Simulation summary

NiIr4In5 [P4/mmm, No. 123] was studied in r²SCAN, where its mean Bader charge (Ni) equals -0.34 e, its mean Bader charge (Ir) equals -0.91 e and its mean Bader charge (In) equals 0.80 e.
Within r²SCAN, CuAu-ordered GaAlN2 (at 600 K) is found to have a lattice thermal conductivity of 57 W/(m K), an isotopically pure lattice thermal conductivity of 58 W/(m K), a lattice thermal conductivity in 100 nm grains of 29 W/(m K), a lattice thermal diffusivity of 17 mm²/s, an isochoric heat capacity of 3.36 MJ/(m³ K) and a heat capacity weighted anharmonic linewidth percent of frequency of 0.81.
ZnIn2SiO6 [R3, No. 146] was studied in LDA, where its calculated smallest direct gap equals 2.040 eV.
Ga-site Ge (GeGa) (site 1 of 2) in GaAl3As4 [Cm, No. 8] (1 in 4) was studied in r2SCAN0, where its calculated gap between filled and empty levels equals 0.000 eV.